{"compound": "Ni2Pt3Cu4", "space_group": "C2/m", "method": "r2SCAN meta-GGA", "field gradient Vzz (Ni) [×10²¹ V/m²]": -1.97, "quadrupole coupling size (Ni) [MHz]": 7.72, "highest NQR line (Ni) [MHz]": 3.87}
{"compound": "La4CoInTe", "space_group": "Cmcm", "method": "r2SCAN meta-GGA", "field gradient Vzz (Co) [×10²¹ V/m²]": -13.3, "field gradient's asymmetry (Co)": 0.02, "quadrupole coupling size (Co) [MHz]": 135, "highest NQR line (Co) [MHz]": 28.9, "field gradient Vzz (In) [×10²¹ V/m²]": -1.33, "field gradient's asymmetry (In)": 0.52}
{"compound": "CrRh12Zn3", "space_group": "P4/mmm", "method": "r2SCAN meta-GGA", "field gradient Vzz (Cr) [×10²¹ V/m²]": -0.44, "field gradient's asymmetry (Cr)": 0.00, "quadrupole coupling size (Cr) [MHz]": 1.58, "highest NQR line (Cr) [MHz]": 0.792}
{"compound": "Y2NbCo2", "space_group": "Immm", "method": "r2SCAN meta-GGA", "field gradient Vzz (Co) [×10²¹ V/m²]": 0.57, "field gradient's asymmetry (Co)": 0.70, "quadrupole coupling size (Co) [MHz]": 5.77, "highest NQR line (Co) [MHz]": 1.17}
{"compound": "ZrPd3Au4", "space_group": "Immm", "method": "r2SCAN meta-GGA", "field gradient Vzz (Zr) [×10²¹ V/m²]": -2.18, "field gradient's asymmetry (Zr)": 0.84, "quadrupole coupling size (Zr) [MHz]": 9.27, "highest NQR line (Zr) [MHz]": 2.51}
{"compound": "Cs2Li2PaSe4", "space_group": "C2/m", "method": "r²SCAN+rVV10", "field gradient Vzz (Cs) [×10²¹ V/m²]": -6.46, "field gradient's asymmetry (Cs)": 0.05, "quadrupole coupling size (Cs) [MHz]": 0.536, "highest NQR line (Cs) [MHz]": 0.115, "field gradient Vzz (Li) [×10²¹ V/m²]": -0.05, "field gradient's asymmetry (Li)": 0.76}
{"compound": "CaPt4Ge2", "space_group": "P42/mnm", "method": "r2SCAN meta-GGA", "field gradient Vzz (Ca) [×10²¹ V/m²]": 1.83, "field gradient's asymmetry (Ca)": 0.40, "quadrupole coupling size (Ca) [MHz]": 1.81, "highest NQR line (Ca) [MHz]": 0.381, "field gradient Vzz (Ge) [×10²¹ V/m²]": 5.85, "field gradient's asymmetry (Ge)": 0.24}
{"compound": "KLiBaBr4", "space_group": "P21/m", "method": "r²SCAN+rVV10", "field gradient Vzz (K) [×10²¹ V/m²]": -1.09, "field gradient's asymmetry (K)": 0.50, "quadrupole coupling size (K) [MHz]": 1.59, "highest NQR line (K) [MHz]": 0.827, "field gradient Vzz (Li) [×10²¹ V/m²]": -0.034, "field gradient's asymmetry (Li)": 0.35}
{"compound": "Sr5LaAg6", "space_group": "Immm", "method": "r2SCAN meta-GGA", "field gradient Vzz (La) [×10²¹ V/m²]": -1.69, "field gradient's asymmetry (La)": 0.39, "quadrupole coupling size (La) [MHz]": 8.43, "highest NQR line (La) [MHz]": 1.78}
{"compound": "KCdVCl6", "space_group": "Cc", "method": "r²SCAN+U+rVV10", "field gradient Vzz (K) [×10²¹ V/m²]": -0.59, "field gradient's asymmetry (K)": 0.07, "quadrupole coupling size (K) [MHz]": 0.866, "highest NQR line (K) [MHz]": 0.433, "field gradient Vzz (Cd) [×10²¹ V/m²]": 1.93, "field gradient's asymmetry (Cd)": 0.70}
{"compound": "PbFe2I8", "space_group": "C2/m", "method": "r²SCAN+U+rVV10", "field gradient Vzz (Pb) [×10²¹ V/m²]": -3.05, "field gradient's asymmetry (Pb)": 0.42, "field gradient Vzz (Fe) [×10²¹ V/m²]": -3.02, "field gradient's asymmetry (Fe)": 0.34}
{"compound": "Ti2FeB2", "space_group": "P4/mbm", "method": "r2SCAN meta-GGA", "field gradient Vzz (Ti) [×10²¹ V/m²]": -2.50, "field gradient's asymmetry (Ti)": 0.20, "quadrupole coupling size (Ti) [MHz]": 14.9, "highest NQR line (Ti) [MHz]": 3.18, "field gradient Vzz (Fe) [×10²¹ V/m²]": 2.80, "field gradient's asymmetry (Fe)": 0.07}